Crystal  Space group  Case  experiment  Theory  Remark  Formation energy per atom [eV/atom]
Li6ZnO4  P42/nmc  -  -  r²SCAN  -  -1.94
Mg2BrI3  Pm  2D sheet, 1L nanosheet  -  LDA  doubtful: it includes the strain energy of another functional's geometry  -1.47
vacancy-ordered double perovskite Rb2TiCl6  Fm-3m  -  formation enthalpy -1767 kJ/mol  LDA  -  -2.23
YScCu2  P4/mmm  -  -  r²SCAN  -  -0.24
Cu6AlSi  P-6m2  -  -  r²SCAN  -  -0.12
KSb5S8  Pc  -  -  LAK  it relaxed far from the starting structure  -0.49
C40 TaSi2  -  -  formation enthalpy -119.2 kJ/mol (hexagonal)  r²SCAN  -  -0.46
(C2H5ON)(As4O6)  P-1  -  -  HSE06+D3  -  -0.83